Computed values

| Formula | Space group | Theory | Volume of the conventional unit cell [Å³] | Number of formula units Z |
|---|---|---|---|---|
| Bi2CaMg2 | P-3m1 | vdW-DF3-opt2 | 148.5 | 1 |
| MnNa2O6Te | P21/c | DFT (PBE) | 216.2 | 2 |